{"compound": "Mn2Ge3O8", "space_group": "No. 12", "method": "HSE", "calculated E_gap [eV]": 3.34}
{"compound": "Ge2SiC", "space_group": "No. 25", "system": "ε_biax = +1.5% in the (001) plane", "method": "GGA-PBEsol", "calculated E_gap [eV]": 0.00}
{"compound": "Ba2MgAs2", "space_group": "No. 36", "method": "RS-DDH", "calculated E_gap [eV]": 1.59}
{"compound": "Re2Co3Zn", "space_group": "No. 164", "method": "HLE17", "calculated E_gap [eV]": 0.00}
{"compound": "W2TiMoSe8", "space_group": "No. 156", "method": "HSE", "remark": "doubtful: the gap is so narrow that the bands may be crossed or inverted", "calculated E_gap [eV]": 0.11}
{"compound": "Na3GeSe3", "space_group": "No. 14", "method": "HSE", "calculated E_gap [eV]": 2.91}
{"compound": "Ba5In6O14", "space_group": "No. 36", "method": "r²SCAN", "calculated E_gap [eV]": 2.39}
{"compound": "Pd4Au3Al", "space_group": "No. 139", "method": "HSE", "calculated E_gap [eV]": 0.00}
{"compound": "SrTi4(PO4)6", "space_group": "No. 148", "method": "r²SCAN", "calculated E_gap [eV]": 3.38}
{"compound": "PAsTe3", "space_group": "No. 11", "method": "r²SCAN", "calculated E_gap [eV]": 0.00}
{"compound": "Sr2MgUO6", "space_group": "No. 14", "method": "HSE", "calculated E_gap [eV]": 4.04}
{"compound": "Ba2HgO3", "space_group": "R-3m", "method": "HSE", "calculated E_gap [eV]": 3.51}
{"compound": "Cs2PaSI5", "space_group": "I4mm", "method": "HSE", "calculated E_gap [eV]": 2.88}
{"compound": "BaLa2VN4", "space_group": "No. 63", "method": "r²SCAN", "calculated E_gap [eV]": 0.00}
{"compound": "Ba3As2", "space_group": "No. 164", "system": "non-spin-polarized", "method": "r²SCAN", "calculated E_gap [eV]": 0.59}
{"compound": "Ba2OsOF6", "space_group": "No. 9", "method": "r²SCAN", "calculated E_gap [eV]": 1.07}